DFT results

Li2MnAgP2 [No. 122], double counting: fixed, kelvin: 600
functional: PBEsol+DMFT at 600 K with a fixed double counting
magnetic ions' share of the states at the poorer edge of the gap by DMFT, taken as 0 if there is no gap or a wide band sets it: 0.0 %

NaTlMnO4 [P-3m1], double counting: following, kelvin: 600
functional: PBEsol+DMFT at 600 K
magnetic ions' share of the states at the poorer edge of the gap by DMFT, taken as 0 if there is no gap or a wide band sets it: 0.0 %

Nb2Mn4Si5 [No. 72], double counting: fixed, kelvin: 600
functional: PBEsol+DMFT at 600 K with a fixed double counting
magnetic ions' share of the states at the poorer edge of the gap by DMFT, taken as 0 if there is no gap or a wide band sets it: 0.0 %

Sr2CrRuO6 [No. 87], double counting: following, kelvin: 600
functional: PBEsol+DMFT at 600 K
magnetic ions' share of the states at the poorer edge of the gap by DMFT, taken as 0 if there is no gap or a wide band sets it: 33 %

TaFeSi [No. 62], double counting: fixed, kelvin: 600
functional: PBEsol+DMFT at 600 K with a fixed double counting
magnetic ions' share of the states at the poorer edge of the gap by DMFT, taken as 0 if there is no gap or a wide band sets it: 0.0 %

NiSeI [P3m1], double counting: following, kelvin: 600
functional: PBEsol+DMFT at 600 K
magnetic ions' share of the states at the poorer edge of the gap by DMFT, taken as 0 if there is no gap or a wide band sets it: 0.0 %

Fe2IrSi [No. 216], double counting: fixed, kelvin: 600
functional: PBEsol+DMFT at 600 K with a fixed double counting
magnetic ions' share of the states at the poorer edge of the gap by DMFT, taken as 0 if there is no gap or a wide band sets it: 0.0 %

Pt2Mo-type VNi2, double counting: fixed, kelvin: 600
functional: PBEsol+DMFT at 600 K with a fixed double counting
magnetic ions' share of the states at the poorer edge of the gap by DMFT, taken as 0 if there is no gap or a wide band sets it: 0.0 %

Pb2Mn2CrO9 [No. 2]
functional: PBEsol+DMFT at 600 K
magnetic ions' share of the states at the poorer edge of the gap by DMFT, taken as 0 if there is no gap or a wide band sets it: 1 %
mean lasting moment of the Mn atoms by DMFT: 2.9 μB

Ni9Bi [No. 123], double counting: fixed, kelvin: 600
functional: PBEsol+DMFT at 600 K with a fixed double counting
magnetic ions' share of the states at the poorer edge of the gap by DMFT, taken as 0 if there is no gap or a wide band sets it: 0.0 %

W2FeB2 [No. 71], double counting: fixed, kelvin: 600
functional: PBEsol+DMFT at 600 K with a fixed double counting
magnetic ions' share of the states at the poorer edge of the gap by DMFT, taken as 0 if there is no gap or a wide band sets it: 0.0 %
mean lasting moment of the Fe atoms by DMFT: 0.5 μB

Mn5Fe4Si3 [P-3m1], double counting: fixed, kelvin: 600
functional: PBEsol+DMFT at 600 K with a fixed double counting
magnetic ions' share of the states at the poorer edge of the gap by DMFT, taken as 0 if there is no gap or a wide band sets it: 0.0 %

LiCo2Ge [No. 225], double counting: fixed, kelvin: 600
functional: PBEsol+DMFT at 600 K with a fixed double counting
magnetic ions' share of the states at the poorer edge of the gap by DMFT, taken as 0 if there is no gap or a wide band sets it: 0.0 %

LiNiVO4 [No. 74], double counting: following, kelvin: 600
functional: PBEsol+DMFT at 600 K
magnetic ions' share of the states at the poorer edge of the gap by DMFT, taken as 0 if there is no gap or a wide band sets it: 2 %

cubic quadruple perovskite SrMn7O12
functional: PBEsol+DMFT at 600 K
magnetic ions' share of the states at the poorer edge of the gap by DMFT, taken as 0 if there is no gap or a wide band sets it: 0.0 %
mean lasting moment of the Mn atoms by DMFT: 3.8 μB

L12 CoPt3, double counting: fixed, kelvin: 600
functional: PBEsol+DMFT at 600 K with a fixed double counting
magnetic ions' share of the states at the poorer edge of the gap by DMFT, taken as 0 if there is no gap or a wide band sets it: 0.0 %
mean lasting moment of the Co atoms by DMFT: 1.7 μB

filled skutterudite SrFe4Sb12
functional: PBEsol+DMFT at 600 K with a fixed double counting
magnetic ions' share of the states at the poorer edge of the gap by DMFT, taken as 0 if there is no gap or a wide band sets it: 0.0 %

HfTi4MnSb2 [No. 140], double counting: fixed, kelvin: 600
functional: PBEsol+DMFT at 600 K with a fixed double counting
magnetic ions' share of the states at the poorer edge of the gap by DMFT, taken as 0 if there is no gap or a wide band sets it: 0.0 %

CrO [No. 131], double counting: following, kelvin: 600
functional: PBEsol+DMFT at 600 K
magnetic ions' share of the states at the poorer edge of the gap by DMFT, taken as 0 if there is no gap or a wide band sets it: 65 %

Cd3Mn2O5 [No. 12]
functional: PBEsol+DMFT at 600 K
magnetic ions' share of the states at the poorer edge of the gap by DMFT, taken as 0 if there is no gap or a wide band sets it: 0.0 %
mean lasting moment of the Mn atoms by DMFT: 4.9 μB

CoS2 [No. 205], double counting: fixed, kelvin: 300
functional: PBEsol+DMFT at 300 K with a fixed double counting
magnetic ions' share of the states at the poorer edge of the gap by DMFT, taken as 0 if there is no gap or a wide band sets it: 0.0 %

FeV2S4 [C2/m], double counting: fixed, kelvin: 600
functional: PBEsol+DMFT at 600 K with a fixed double counting
magnetic ions' share of the states at the poorer edge of the gap by DMFT, taken as 0 if there is no gap or a wide band sets it: 0.0 %

thiospinel Ni2CoS4 [Fd-3m]
functional: PBEsol+DMFT at 600 K with a fixed double counting
magnetic ions' share of the states at the poorer edge of the gap by DMFT, taken as 0 if there is no gap or a wide band sets it: 0.0 %

SmMnCoSiC [No. 38]
functional: PBEsol+DMFT at 600 K with a fixed double counting
remark: 4f levels left out
magnetic ions' share of the states at the poorer edge of the gap by DMFT, taken as 0 if there is no gap or a wide band sets it: 0.0 %

AlCrO3 [No. 161], double counting: following, kelvin: 600
functional: PBEsol+DMFT at 600 K
magnetic ions' share of the states at the poorer edge of the gap by DMFT, taken as 0 if there is no gap or a wide band sets it: 82 %
mean lasting moment of the Cr atoms by DMFT: 2.9 μB

InCrO3 [No. 62]
functional: PBEsol+DMFT at 600 K
magnetic ions' share of the states at the poorer edge of the gap by DMFT, taken as 0 if there is no gap or a wide band sets it: 0.0 %
mean lasting moment of the Cr atoms by DMFT: 2.9 μB

Mn2ZnAl2Si2 [No. 139], double counting: fixed, kelvin: 600
functional: PBEsol+DMFT at 600 K with a fixed double counting
magnetic ions' share of the states at the poorer edge of the gap by DMFT, taken as 0 if there is no gap or a wide band sets it: 0.0 %
mean lasting moment of the Mn atoms by DMFT: 0.0 μB

BaCoO2 [No. 152], double counting: following, kelvin: 600
functional: PBEsol+DMFT at 600 K
magnetic ions' share of the states at the poorer edge of the gap by DMFT, taken as 0 if there is no gap or a wide band sets it: 58 %
mean lasting moment of the Co atoms by DMFT: 2.8 μB

V3PS3 [No. 176], double counting: fixed, kelvin: 600
functional: PBEsol+DMFT at 600 K with a fixed double counting
magnetic ions' share of the states at the poorer edge of the gap by DMFT, taken as 0 if there is no gap or a wide band sets it: 0.0 %

LiBaMnAs2 [No. 119], double counting: fixed, kelvin: 600
functional: PBEsol+DMFT at 600 K with a fixed double counting
magnetic ions' share of the states at the poorer edge of the gap by DMFT, taken as 0 if there is no gap or a wide band sets it: 0.0 %

MnMoO4 [I41/a], double counting: following, kelvin: 600
functional: PBEsol+DMFT at 600 K
magnetic ions' share of the states at the poorer edge of the gap by DMFT, taken as 0 if there is no gap or a wide band sets it: 1 %

NaTiS2 [No. 166], double counting: fixed, kelvin: 600
functional: PBEsol+DMFT at 600 K with a fixed double counting
magnetic ions' share of the states at the poorer edge of the gap by DMFT, taken as 0 if there is no gap or a wide band sets it: 0.0 %